We ran G0W0@r2SCAN on orthorhombic CuMnO5Y2 (Pmn2_1) (start: r²SCAN) and found that its band gap by G0W0 from r2SCAN is 1.95 eV, its least direct gap within one spin by G0W0 from r2SCAN is 2.08 eV, its splitting of the conduction edge between the spins by G0W0 from r2SCAN is 0.00 eV and its splitting of the valence edge between the spins by G0W0 from r2SCAN is 0.00 eV.